First-principles data

Calculations on Eu2Mo3O12 in Pba2 with r2SCAN+U yield a unit cell volume of 1180 Å³ and a number of formula units Z of 4.

Calculations on Ag7Sn in P-6m2 with r²SCAN yield a unit cell volume (8 atoms) of 143.9 Å³ and a volume per atom of 17.99 Å³.

Calculations on Zr8Zn2GaPd in P422 with r²SCAN yield a unit cell volume (Z = 1) of 241.7 Å³ and a volume per atom of 20.14 Å³.

Calculations on Mg2Cd5Te7 in Imm2 with GGA-PBEsol yield a unit cell volume of 950.1 Å³ and a number of atoms in the cell of 28.